First-principles data

Compound  Space group  Method  Result
Na<sub>3</sub>Ga(SO<sub>4</sub>)<sub>3</sub>  R-3  DFT (r2SCAN)  principal component of the electric field gradient at the sodium site 0.71 ×10²¹ V/m²; η<sub>Q</sub>(Na) 0.44; Na NQCC (absolute value) 1.78 MHz; highest pure quadrupole resonance frequency of sodium 0.919 MHz; principal component of the electric field gradient at the sulfur site -3.19 ×10²¹ V/m²; η<sub>Q</sub>(S) 0.96
CaRhIrGa<sub>2</sub>  I-4m2  DFT (r2SCAN)  principal component of the electric field gradient at the calcium site -3.27 ×10²¹ V/m²; η<sub>Q</sub>(Ca) 0.00; Ca NQCC (absolute value) 3.23 MHz; highest pure quadrupole resonance frequency of calcium 0.692 MHz; principal component of the electric field gradient at the rhodium site 7.29 ×10²¹ V/m²; η<sub>Q</sub>(Rh) 0.00
YCo<sub>2</sub>Sb<sub>2</sub>  I4/mmm  DFT (r2SCAN)  principal component of the electric field gradient at the antimony site 18.3 ×10²¹ V/m²; η<sub>Q</sub>(Sb) 0.00; Sb NQCC (absolute value) 240 MHz; highest pure quadrupole resonance frequency of antimony 72.1 MHz
Ca2Zn2Ga  Immm  DFT (r2SCAN)  principal component of the electric field gradient at the calcium site 1.08 ×10²¹ V/m²; η<sub>Q</sub>(Ca) 0.13; Ca NQCC (absolute value) 1.06 MHz; highest pure quadrupole resonance frequency of calcium 0.227 MHz; principal component of the electric field gradient at the zinc site 1.96 ×10²¹ V/m²; η<sub>Q</sub>(Zn) 0.96
MnCo2GaN  P4/mmm  DFT (r2SCAN)  principal component of the electric field gradient at the nitrogen site -1.75 ×10²¹ V/m²; η<sub>Q</sub>(N) 0.00; N NQCC (absolute value) 0.865 MHz; highest pure quadrupole resonance frequency of nitrogen 0.649 MHz
Ni<sub>2</sub>IrPd  P4/mmm  DFT (r2SCAN)  principal component of the electric field gradient at the nickel site 1.76 ×10²¹ V/m²; η<sub>Q</sub>(Ni) 0.00; Ni NQCC (absolute value) 6.90 MHz; highest pure quadrupole resonance frequency of nickel 3.45 MHz; principal component of the electric field gradient at the palladium site 1.46 ×10²¹ V/m²; η<sub>Q</sub>(Pd) 0.00
SrCa<sub>2</sub>WN<sub>4</sub>  Pbca  DFT (r2SCAN)  principal component of the electric field gradient at the strontium site -5.77 ×10²¹ V/m²; η<sub>Q</sub>(Sr) 0.63; Sr NQCC (absolute value) 42.5 MHz; highest pure quadrupole resonance frequency of strontium 6.85 MHz; principal component of the electric field gradient at the tungsten site -5.11 ×10²¹ V/m²; η<sub>Q</sub>(W) 0.99
PdPt5Te12  C2/m  r2SCAN+rVV10  principal component of the electric field gradient at the palladium site 2.75 ×10²¹ V/m²; η<sub>Q</sub>(Pd) 0.07; Pd NQCC (absolute value) 43.9 MHz; highest pure quadrupole resonance frequency of palladium 13.2 MHz
La4CoIn12  Im-3m  DFT (r2SCAN)  principal component of the electric field gradient at the lanthanum site 4.99 ×10²¹ V/m²; η<sub>Q</sub>(La) 0.05; La NQCC (absolute value) 24.8 MHz; highest pure quadrupole resonance frequency of lanthanum 5.32 MHz; principal component of the electric field gradient at the cobalt site -1.08 ×10²¹ V/m²; η<sub>Q</sub>(Co) 0.98
La2Au6Zn  P-3m1  DFT (r2SCAN)  principal component of the electric field gradient at the lanthanum site -3.24 ×10²¹ V/m²; η<sub>Q</sub>(La) 0.00; La NQCC (absolute value) 16.1 MHz; highest pure quadrupole resonance frequency of lanthanum 3.46 MHz; principal component of the electric field gradient at the zinc site -0.06 ×10²¹ V/m²; η<sub>Q</sub>(Zn) 0.00
Tl<sub>2</sub>HfI<sub>4</sub>Br<sub>2</sub>  C2/m  r2SCAN+rVV10  principal component of the electric field gradient at the thallium site -4.43 ×10²¹ V/m²; η<sub>Q</sub>(Tl) 0.27; principal component of the electric field gradient at the hafnium site -13.9 ×10²¹ V/m²; η<sub>Q</sub>(Hf) 0.12; Hf NQCC (absolute value) 1129 MHz; highest pure quadrupole resonance frequency of hafnium 242 MHz
CaAu<sub>3</sub>Si  P4/nmm  DFT (r2SCAN)  principal component of the electric field gradient at the calcium site 0.81 ×10²¹ V/m²; η<sub>Q</sub>(Ca) 0.00; Ca NQCC (absolute value) 0.798 MHz; highest pure quadrupole resonance frequency of calcium 0.171 MHz; η<sub>Q</sub>(Si) 0.00